Calculated properties

When lone Si in polar HfO2 at Δμ(O) = −3 eV is calculated with VASP (PBEsol, Makov-Payne), the relaxation energy of the first electron is 1.60 eV, the optical depth of the first electron is 2.01 eV, the correlation energy U is -0.104 eV and the binding energy is 0.000 eV.